Computed values

When Nb5RhTe12 (space group #12) is calculated with r²SCAN+rVV10, the cell volume V (36 atoms) is 980.3 Å³.
We ran SevenNet-l3i5 (machine-learned potential) on Na2CuGaF6 (space group C2/m) and found that its cell volume V (20 atoms) is 293.6 Å³.
We ran r²SCAN on copper disulfide (space group #205) and found that its cell volume V is 193.6 Å³ and its number of formula units Z is 4.
When chromium tribromide (space group #148) is calculated with r²SCAN+rVV10, the cell volume V (hexagonal axes) is 635.3 Å³ and the number of formula units Z is 6.
We ran PBE+D3(BJ) on tantalum diselenide (space group #166) and found that its cell volume V (hexagonal axes, Z = 3) is 193.4 Å³.
When RuMo2TiN2 (space group #44) is calculated with HISS, the cell volume V (Z = 2) is 136.6 Å³.
When Ir2OsNi (space group #123) is calculated with r²SCAN, the cell volume V is 53.40 Å³ and the number of formula units Z is 1.
When GeAs2STe3 (space group #160) is calculated with rev-vdW-DF2, the cell volume V (hexagonal axes, Z = 3) is 540.1 Å³.
When Hf3ZrSi8 (space group #8) is calculated with GGA-PBEsol, the cell volume V is 383.5 Å³, the number of formula units Z is 2 and the volume per atom is 15.98 Å³.
When ScY6La5 (space group #12) is calculated with r²SCAN, the cell volume V (24 atoms) is 833.5 Å³.
When Hg2GeSe4 (space group #31) is calculated with r²SCAN+rVV10, the cell volume V is 380.4 Å³ and the number of atoms in the cell is 14.
When C11b niobium disilicide is calculated with GGA-PBEsol, the cell volume V is 86.89 Å³, the number of atoms in the cell is 6 and the volume per atom is 14.48 Å³.
We ran GGA-PBEsol on CoRh3 (space group #221) and found that its cell volume V is 51.63 Å³ and its number of formula units Z is 1.
When Cu3CdNiSe4 (space group P-43m) is calculated with GGA-PBE (remark: doubtful), the cell volume V (9 atoms) is 194.9 Å³ and the volume per atom is 21.66 Å³.
We ran r²SCAN+rVV10 on HgBi4SeS6 (space group #12) and found that its cell volume V (Z = 2) is 619.9 Å³ and its volume per atom is 25.83 Å³.
When Mg4SeTe3 (space group #160) is calculated with PBEsol+D3(BJ)+U, the cell volume V (hexagonal axes) is 728.1 Å³ and the number of formula units Z is 3.